Simulation summary

PET-MAD-S 1.6 (machine-learned potential) predicts that InGa3Te4 [I-42m] has a volume of the conventional unit cell (16 atoms) of 481.4 Å³.
HSE06 gives CaCd<sub>2</sub>Zn<sub>2</sub>Se<sub>5</sub> [R3m, #160] a volume of the unit cell (hexagonal axes) of 832.1 Å³, a number of atoms in the cell of 30 and a volume per atom of 27.74 Å³.
LDA predicts that Al<sub>3</sub>As<sub>2</sub>Sb [P3m1, #156] has a conventional cell volume of 145.8 Å³, a number of atoms in the cell of 6 and a volume per atom of 24.29 Å³.
r2SCAN gives Mg<sub>2</sub>TlSn<sub>2</sub>As<sub>5</sub> [C2, #5] a unit-cell volume of 2262 Å³ and a number of formula units Z of 8.
EAM (force field) gives TaAlCo3Ni [R3m] a volume of the unit cell (hexagonal axes) of 235.3 Å³ and a number of atoms in the cell of 18.
r2SCAN+rVV10 gives nickel sulphide (NiS) [R-3m, #166] a cell volume (hexagonal axes, 12 atoms) of 188.2 Å³.
MACE-MPA-0 (machine-learned potential) gives Mg2PdAg [P4/mmm] a unit cell volume of 69.49 Å³ and a number of formula units Z of 1.
MACE-MPA-0 (machine-learned potential) predicts that PdP2S6 [Pmna] has a unit-cell volume (18 atoms) of 417.4 Å³ and a volume per atom of 23.19 Å³.
r2SCANh predicts that Cu<sub>8</sub>B<sub>24</sub>S<sub>13</sub> [P1, #1] has a volume of the conventional unit cell of 563.0 Å³, a number of formula units Z of 1 and a volume per atom of 12.51 Å³.
SevenNet-0 (machine-learned potential) predicts that Ta<sub>2</sub>NbRu [Fm-3m, #225] has a cell volume V of 270.8 Å³ and a number of atoms in the cell of 16.
rVV10 gives PtTlF<sub>6</sub> [C2/m, #12] (remark: doubtful: it relaxed to a cell whose proportions differ from the given one's by over 8%) a unit-cell volume of 225.8 Å³ and a number of formula units Z of 2.
MACE-MPA-0 (machine-learned potential) gives PbGaAlSe<sub>4</sub> [P4/nbm, #125] a conventional cell volume (14 atoms) of 385.1 Å³.
r2SCAN gives Al3GaC2O2 [Fmm2] a volume of the unit cell of 365.3 Å³, a number of formula units Z of 4 and a volume per atom of 11.42 Å³.
r2SCAN gives Rb<sub>2</sub>SrAg<sub>2</sub>H<sub>6</sub> [R-3m, #166] a conventional cell volume (hexagonal axes) of 639.2 Å³ and a number of atoms in the cell of 33.
r2SCAN+rVV10 gives RbNaP<sub>2</sub>O<sub>6</sub> [P1, #1] a cell volume of 151.4 Å³, a number of formula units Z of 1 and a volume per atom of 15.14 Å³.
PET-MAD-S 1.6 (machine-learned potential) predicts that Mg<sub>2</sub>Ni<sub>3</sub>Si Laves phase has a cell volume V (hexagonal axes, 18 atoms) of 231.5 Å³.
PET-OMat-S (machine-learned potential) gives Sr<sub>2</sub>ZnGa [R3m, #160] a unit cell volume (hexagonal axes, 12 atoms) of 417.3 Å³.
r2SCAN gives MnY2C4 [Ibam, orthorhombic] a unit cell volume (28 atoms) of 373.8 Å³.
MS0 predicts that Co3PtMn4 [Im-3m] has a conventional cell volume (Z = 2) of 196.9 Å³ and a volume per atom of 12.31 Å³.
r2SCAN gives MgHf4In5 [P4/mmm] a conventional cell volume of 215.3 Å³ and a number of formula units Z of 1.
MACE-MPA-0+D3(BJ) (machine-learned potential) gives reidite-type hafnium(IV) silicate a unit cell volume of 234.3 Å³, a number of atoms in the cell of 24 and a volume per atom of 9.761 Å³.
r2SCAN predicts that AgInGeO4 [I-4] has a volume of the conventional unit cell of 229.6 Å³, a number of atoms in the cell of 14 and a volume per atom of 16.40 Å³.
r2SCAN predicts that wurtz-stannite Li<sub>2</sub>CdGeS<sub>4</sub> has a unit-cell volume (Z = 2) of 341.3 Å³ and a volume per atom of 21.33 Å³.
r2SCAN gives indium orthotantalate (InTaO<sub>4</sub>) [C2, #5] a cell volume (Z = 8) of 584.3 Å³.